{"compound": "VGaO3", "space_group": "P-1, triclinic", "system": "temperature: 300", "method": "HSE06", "four-phonon scattering fraction for heat-carrying phonons at 300 K (BTE, HSE06) [%]": 3.7, "κ-weighted median phonon MFP (HSE06, BTE, 300 K) [nm]": 67.0}